silver aluminium oxide (AgAlO2) [P6_3/mmc, #194] by r2SCAN → highest mode slope 4.8 cm-1/GPa, highest mode Gruneisen parameter 1.03, least Gruneisen parameter of modes from 50 cm-1 -1.2, bulk modulus 172 GPa